Computed values

Q: What does r2SCAN+rVV10 with HSE06 band edges give for interstitial Se in Er2MgSe4 in Fd-3m?
A: The emission linewidth at 300 K for electron capture by the +1 charge state is 0.34 eV.

Q: What does r2SCAN with HSE06 band edges give for a F atom occupying an O lattice site in MgTi2O2(PO4)2 in P2_1/c, #14 (Wyckoff 4e, x = 0.23, y = 0.16, z = 1.0) (remark: further charges may be stable; Its formation energy is below zero at every Fermi level, so either the crystal takes up this defect in bulk, or a competing phase that would limit it isn't listed)?
A: The emission FWHM at 300 K for hole capture in charge state 0 is 0.75 eV.